{"formula": "TiMo2Sn", "sg": "P42/mmc", "xc": "r2SCAN meta-GGA", "unit cell volume (Z = 2) [Å³]": 133.8}
{"formula": "Co8Si3Ge", "sg": "Pm", "xc": "GGA-PBEsol", "unit cell volume [Å³]": 125.5, "number of formula units Z": 1, "volume per atom [Å³]": 10.46}